Computed values

trigonal CaAgMoCl6 (P-31c)
functional: r²SCAN+U+rVV10
EFG Vzz (Mo): -0.27 ×10²¹ V/m²
EFG asymmetry parameter η at the Mo site: 0.00
magnitude of the Mo quadrupole coupling constant: 0.142 MHz
Mo NQR frequency ν_NQR (highest line): 0.042 MHz
EFG Vzz (Cl): 11.1 ×10²¹ V/m²
EFG asymmetry parameter η at the Cl site: 0.68

tetragonal Fe3AuAl4 (P4/mmm)
functional: DFT-r2SCAN
EFG Vzz (Al): -0.66 ×10²¹ V/m²
EFG asymmetry parameter η at the Al site: 0.19
magnitude of the Al quadrupole coupling constant: 2.34 MHz
Al NQR frequency ν_NQR (highest line): 0.697 MHz

Cs2CeS2Cl2 (I4/mmm)
functional: r²SCAN+rVV10
EFG Vzz (Cs): -3.10 ×10²¹ V/m²
EFG asymmetry parameter η at the Cs site: 0.00
magnitude of the Cs quadrupole coupling constant: 0.257 MHz
Cs NQR frequency ν_NQR (highest line): 0.055 MHz
EFG Vzz (S): -0.39 ×10²¹ V/m²
EFG asymmetry parameter η at the S site: 0.30

Zr5Bi3P (P63/mcm)
functional: DFT-r2SCAN
EFG Vzz (Bi): 32.7 ×10²¹ V/m²
EFG asymmetry parameter η at the Bi site: 0.56
magnitude of the Bi quadrupole coupling constant: 334 MHz
Bi NQR frequency ν_NQR (highest line): 54.2 MHz
EFG Vzz (P): -0.78 ×10²¹ V/m²
EFG asymmetry parameter η at the P site: 0.00